First-principles data

Sr3IrN3 (space group P6_3/m) / r²SCAN+DMFT at 600 K, paramagnetic / effective mass enhancement from dynamical mean-field theory: 1.03 / Sommerfeld constant per formula unit calculated within DMFT: 5.9 mJ/(mol K²) / instantaneous local moment (DFT+DMFT): 1.272 μB / DMFT local moment m_loc on long timescales: 0.05 μB / charge gap of the paramagnetic DMFT solution: 0.0 eV